DFT results

compound & space group & theory & average QTAIM charge of Sc [e] & average QTAIM charge of Cu [e] & average QTAIM charge of Zn [e] \\
\hline
orthorhombic Zn5Cu2Sc & Immm, orthorhombic & r²SCAN & 1.52 & -0.58 & -0.07 \\